According to SevenNet-0 (machine-learned potential), Ru2PtGa3 in P4/mmm has a unit-cell volume (Z = 1) of 87.00 Å³. According to r²SCAN, GaOsNbSr in F-43m, no. 216 has a cell volume V of 292.4 Å³ and a number of formula units Z of 4. At the r²SCAN level, Sr2Pd6AsTe in Pmmn shows a unit cell volume (20 atoms) of 430.4 Å³ and a volume per atom of 21.52 Å³. At the r2SCAN+U level, V$_3$Li$_5$O$_8$ in P2/m, no. 10 shows a unit cell volume (Z = 1) of 137.3 Å³. At the PBEsol level, ZnCdF$_4$ in Cmmm, no. 65 shows a conventional cell volume of 160.8 Å³, a number of atoms in the cell of 12 and a volume per atom of 13.40 Å³. At the rVV10 level, C6H4ClNO in P21 shows a volume of the conventional unit cell (26 atoms) of 296.8 Å³ and a volume per atom of 11.41 Å³. According to r²SCAN, AgYSi in P-62m, no. 189 has a volume of the unit cell of 180.0 Å³ and a number of atoms in the cell of 9. At the MACE-MPA-0 (machine-learned potential) level, Sn$_8$Cu$_3$Au$_5$ in C2/m, no. 12 shows a unit-cell volume of 708.6 Å³ and a number of formula units Z of 2. At the r2SCAN+rVV10 level, Ba2SiS3F2 in Pnma shows a volume of the unit cell of 708.8 Å³ and a number of formula units Z of 4. At the r2SCAN+rVV10 level, C22H18 in P-1 shows a volume of the unit cell of 326.4 Å³ and a number of formula units Z of 1. According to MACE-MPA-0 (machine-learned potential), Ge$_2$N$_2$O in Cmc2$_1$, no. 36 has a conventional cell volume (20 atoms) of 283.1 Å³ and a volume per atom of 14.16 Å³. According to r²SCAN, Pt$_2$Ca$_2$Si in C2/c, no. 15 has a cell volume V of 413.2 Å³ and a number of atoms in the cell of 20. At the r²SCAN level, PtBaTeSe$_6$ in P312, no. 149 shows a conventional cell volume of 274.9 Å³ and a number of formula units Z of 1. At the PET-OMat-S (machine-learned potential) level, Sn$_2$Ni$_2$ZrHf in R3m, no. 160 shows a conventional cell volume (hexagonal axes) of 343.6 Å³, a number of atoms in the cell of 18 and a volume per atom of 19.09 Å³. At the CAM-B3LYP level, AlCdZnAgS$_4$ in I-4, no. 82 shows a volume of the unit cell of 353.7 Å³ and a number of atoms in the cell of 16. According to WC, rock-salt BP has a cell volume (8 atoms) of 79.57 Å³.